First-principles data

crystal  space group  system  functional  remark  result  experiment
Fe<sub>7</sub>Si<sub>2</sub>  P-3m1, No. 164  u: 6.2, double counting: fixed, bands: pbesol, kelvin: 600  PBEsol+DMFT at 600 K with U = 6.2 eV and a fixed double counting, paramagnetic  -  charge gap of the paramagnetic DMFT solution 0.0 eV; largest long-lived local moment along one axis in paramagnetic DMFT 2.30 Bohr magnetons; largest instantaneous local magnetic moment along one axis from DMFT 2.61 Bohr magnetons  -
Tb<sub>4</sub>Mg<sub>3</sub>Co<sub>2</sub>  P2/m, No. 10  -  PBEsol+DMFT at 600 K with a fixed double counting, paramagnetic  4f levels left out; 4f moments left out  charge gap of the paramagnetic DMFT solution 0.0 eV; m*/m<sub>DFT</sub> from DMFT 1.18; DMFT-calculated electronic heat capacity coefficient per f.u. 25.1 mJ/(mol K²); largest instantaneous local magnetic moment along one axis from DMFT 1.44 Bohr magnetons; largest long-lived local moment along one axis in paramagnetic DMFT 0.27 Bohr magnetons  -
Fe<sub>7</sub>Ni<sub>5</sub>  Cmmm, No. 65  double counting: fixed, kelvin: 600  r2SCAN+DMFT at 600 K with a fixed double counting, paramagnetic  -  charge gap of the paramagnetic DMFT solution 0.0 eV  -
CaCo<sub>2</sub>P<sub>2</sub>  P4/nmm, No. 129  -  PBEsol+DMFT at 600 K with a fixed double counting, paramagnetic  -  charge gap of the paramagnetic DMFT solution 0.0 eV; m*/m<sub>DFT</sub> from DMFT 1.41; DMFT-calculated electronic heat capacity coefficient per f.u. 14.5 mJ/(mol K²); largest instantaneous local magnetic moment along one axis from DMFT 1.42 Bohr magnetons; largest long-lived local moment along one axis in paramagnetic DMFT 0.31 Bohr magnetons  -
MnAl2  C2/c  double counting: fixed, bands: pbesol, kelvin: 600  PBEsol+DMFT at 600 K with a fixed double counting, paramagnetic  -  charge gap of the paramagnetic DMFT solution 0.0 eV; m*/m<sub>DFT</sub> from DMFT 4.64; DMFT-calculated electronic heat capacity coefficient per f.u. 36.4 mJ/(mol K²); largest long-lived local moment along one axis in paramagnetic DMFT 1.91 Bohr magnetons; largest instantaneous local magnetic moment along one axis from DMFT 2.60 Bohr magnetons  -
CrCoRuSi  F-43m, No. 216  double counting: fixed, bands: r2scan, kelvin: 600  r2SCAN+DMFT at 600 K with a fixed double counting, paramagnetic  -  charge gap of the paramagnetic DMFT solution 0.0 eV; long-time μ<sub>loc</sub> (DMFT) 2.38 Bohr magnetons; instantaneous local moment from dynamical mean-field theory 2.89 Bohr magnetons  -
spinel CuV<sub>2</sub>S<sub>4</sub>  -  j: 0.54, double counting: fixed, kelvin: 600  PBEsol+DMFT at 600 K with J = 0.54 eV and a fixed double counting, paramagnetic  -  charge gap of the paramagnetic DMFT solution 0.0 eV; m*/m<sub>DFT</sub> from DMFT 2.10; DMFT-calculated electronic heat capacity coefficient per f.u. 26.7 mJ/(mol K²); largest long-lived local moment along one axis in paramagnetic DMFT 1.10 Bohr magnetons; largest instantaneous local magnetic moment along one axis from DMFT 2.03 Bohr magnetons  CuV2S4 (spinel, Fd-3m): band gap 0 eV (a metal, no gap)
ZrTi<sub>3</sub>CrMn<sub>3</sub>Fe<sub>4</sub>  Pm, No. 6  double counting: fixed, bands: pbesol, kelvin: 600  PBEsol+DMFT at 600 K with a fixed double counting, paramagnetic  -  charge gap of the paramagnetic DMFT solution 0.0 eV; m*/m<sub>DFT</sub> from DMFT 1.97; DMFT-calculated electronic heat capacity coefficient per f.u. 90.8 mJ/(mol K²); largest long-lived local moment along one axis in paramagnetic DMFT 1.07 Bohr magnetons; largest instantaneous local magnetic moment along one axis from DMFT 2.34 Bohr magnetons  -